## barium lanthanum selenide (BaLa₂Se₄) (No. 122), electrons
r2SCAN with spin–orbit coupling results
thermopower at 300 K for a doping level of 1e+18 cm⁻³: -505 μV/K
thermopower at 300 K for a doping level of 1e+19 cm⁻³: -312 μV/K
thermopower at 300 K for a doping level of 1e+20 cm⁻³: -149 μV/K
thermopower at 300 K for a doping level of 1e+21 cm⁻³: -103 μV/K

## cobalt gallium aluminum oxide (CoGaAlO₄) (No. 91), 300 K
r2SCAN+U results
intragrain lattice thermal conductivity along a for a grain size of 100 nm: 7.9 W m-1 K-1
intragrain lattice thermal conductivity along b for a grain size of 100 nm: 7.9 W m-1 K-1
c-axis κph within one 100 nm crystallite: 8.9 W m-1 K-1

## SrRuO₄F (No. 12)
r2SCAN results
mean Bader effective charge QB of Sr: 1.72 e
mean Bader effective charge QB of Ru: 2.34 e
mean Bader effective charge QB of O: -0.81 e
mean Bader effective charge QB of F: -0.81 e

## thulium zinc germanide (TmZnGe) (No. 194)
r2SCAN results
remark: 4f moments left out
magnetic moment per atom: 0.00 Bohr magnetons per atom

## minrecordite CaZn(CO₃)₂, V_{Zn} center
r2SCAN with HSE06 band edges results
remark: further charges may be stable
(−/2−) charge transition level above the VBM: 2.13 eV
(−/2−) charge transition level below the CBM: 4.05 eV

## Li2CaPuCl8 (P-1)
r2SCAN+rVV10 results
unsigned on-site spin magnetic moment (Pu, w/ SOC): 3.66 μB
spin contribution to the total magnetic moment with SOC: 3.85 μB per formula unit

## Nb-Mn-Fe-In compound Nb₃Mn₇FeIn (No. 156)
r2SCAN results
maximum local spin magnetic moment μ_spin within a sphere: 3.00 μB

## scandium rhodium silicide (Sc₂RhSi₂) (No. 127)
r2SCAN results
small-sphere absorption in water over the 400–700 nm range: 13 μm²/μm³
small-sphere absorption in water over the 700–1350 nm range: 6.0 μm²/μm³

## ordered Ta₀.₅Nb₀.₅As₀.₅P₀.₅ (No. 25), (001) in-plane biaxial strain of -3%
HSE12s results
theoretical VBM–CBM gap: 0.00 eV

## TlSrO₂Cl (No. 11)
r2SCAN results
distance to the convex hull: 61 meV/atom
cohesion energy: 4.01 eV per atom
mass density: 5.06 g/cm^3
heat of formation with spin-orbit effects included: -1.823 eV per atom

## lithium neodymium germanide (Li₂Nd₂Ge₃) (No. 63), (010) slab, top layer half a plane of Nd, then 2 Li
r2SCAN results
workfunction: 2.77 eV

## GdGaGe2O7 (P21/c)
r2SCAN results
shear elastic modulus: 61.1 GPa
elastic modulus (E): 160 GPa
Poisson's ratio: 0.31
mass density: 6.02 g/cm^3
B: 138 GPa
universal elastic anisotropy index: 0.75

## Ni-Rh-Pt compound Ni₆Rh₅Pt (No. 71)
r2SCAN results
magnetic moment per atom: 0.88 Bohr magnetons per atom

## Zr3NiSi3 (C2/m)
r2SCAN results
Bader volume averaged over Zr sites: 14.7 Å3
Bader volume averaged over Ni sites: 14.4 Å3
Bader volume averaged over Si sites: 18.9 Å3

## zirconium copper antimonide (Zr₅CuSb₃) (No. 193)
r2SCAN results
ε2 at 3 eV excluding the intraband (Drude) term: 13
ε2 at 5 eV excluding the intraband (Drude) term: 13

## calcium platinum oxide (Ca₂PtO₄) (No. 74)
r2SCAN results
me* (DOS): 3.5 m0
effective density of states in the conduction band at 300 K: 1.7e+20 cm^-3
energy difference between the first and second conduction bands: 0.00 eV
hole eff. mass: 1.8 m0
DOS effective mass m*_DOS (holes): 1.8 m0
Nv at 300 K: 5.9e+19 cm^-3

## TiPdGe (F-43m)
HSE06 results
theoretical VBM–CBM gap: 0.99 eV

## gallium chromium nitride (GaCr₃N₂) (No. 63)
r2SCAN results
relative change in magnetic moment per unit volumetric strain, (dM/M)/(dV/V): 0.82
B: 174 GPa

## Ta-Nb-Mn compound TaNbMn (No. 107)
r2SCAN results
450 nm reflectance: 63 %
550 nm reflectance: 62 %
633 nm reflectance: 61 %
650 nm reflectance: 61 %

## lanthanum iridium hydride (LaIrH₆) (No. 166), (112̄0) in-plane biaxial strain of -2.4%
r2SCAN results
lowest q = 0 optical phonon frequency ν_opt (minus sign if imaginary): 77.35 cm-1
mean electronic dielectric constant ε∞: 6.323
zero-frequency electronic refractive index (directional average): 2.515

## La₃SiO₂N₃ (No. 42)
r2SCAN results
εs: 56.9

## cesium lithium ruthenium fluoride (CsLiRuF₆) (No. 149)
r2SCAN results
⟨μ_spin(Ru)⟩ including induced moments: 2 μB

## CoAl5 (P4/mmm)
OFR2 results
electronic DOS in a window of about ±0.2 eV centered on the Fermi energy: 0.401 states/eV per atom

## YNiRhGa2 (P4/nmm)
r2SCAN results
shear elastic modulus: 41.5 GPa
elastic modulus (E): 112 GPa
Poisson's ratio: 0.35
mass density: 7.74 g/cm^3
B: 129 GPa
universal elastic anisotropy index: 0.25

## Ni6GeS2 (I4mm)
r2SCAN results
ρ × λ (worst axis): 129 ×10⁻¹⁶ Ω m²
current spin polarization: 2 %

## Cu2FeInS4 (I-42m)
r2SCAN results
maximum local spin magnetic moment μ_spin within a sphere: 3.50 μB

## AlPGeS (P3m1)
LDA results
conduction-band effective mass: 0.44 m0

## P42/mnm MgTa2O6(100) on P42/ncm AuI(001)
r2SCAN+rVV10 with HSE06 band edges results
VBO (MgTa₂O₆ − AuI): -3.59 eV
CBO (MgTa₂O₆ − AuI): -1.25 eV

## SrCoF5 (C2/c)
r2SCAN+U shifted to the HSE06 gap results
refractive index in the long-wavelength limit: 1.49
electronic contribution to the dielectric constant: 2.21
index of refraction at 589 nm: 1.51
zero-frequency electronic birefringence Δn(0): 0.089
optical anisotropy Δn (589 nm): 0.103
Abbe's number: 36

## CdGaSbSe (No. 160)
r2SCAN+rVV10 results
r.m.s. amplitude of thermal vibration of Cd along the c-axis at T = 298 K: 0.124 Å
Cd RMS displacement ⊥ c at 298 K: 0.143 Å
r.m.s. amplitude of thermal vibration of Ga along the c-axis at T = 298 K: 0.117 Å
Ga RMS displacement ⊥ c at 298 K: 0.110 Å
r.m.s. amplitude of thermal vibration of Sb along the c-axis at T = 298 K: 0.108 Å
Sb RMS displacement ⊥ c at 298 K: 0.104 Å

## nickel rhodium boride (NiRhB) (No. 12)
r2SCAN results
real part ε1 of the complex permittivity for 633 nm light: -2.6
absorptive part ε2 of the complex permittivity for 633 nm light: 17

## Mn2Te2Se (P63/mmc)
r2SCAN+rVV10 results
volume: 23.7 A^3/atom